Calculations on trigonal Ti8Ga2C3N3 [P-3m1] with r²SCAN yield a width of hyperbolic range of 0.00 eV and a mean interband ε2 from 800 to 2500 nm of 36.